Task: estimate the r²SCAN+rVV10 result for amorphous Al41Si26Mg19Sr14 oxide (remark: a learned potential made the glass).
Answer: vibrational entropy at 300 K 1.91 k_B per atom and phonon zero-point energy 87.5 meV per atom

Q: What does r²SCAN give for amorphous Fe80B12Si8 (remark: a learned potential made the glass)?
A: The vibrational entropy at 300 K is 3.10 k_B per atom and the phonon zero-point energy is 46.3 meV per atom.